DFT (LDA) gives IrPd3 (space group Pm-3m) a unit cell volume of 56.05 Å³ and a number of atoms in the cell of 4.
MACE-MPA-0 (machine-learned potential) gives VPt3 (space group Pm-3m) a unit cell volume (4 atoms) of 60.43 Å³ and a volume per atom of 15.11 Å³.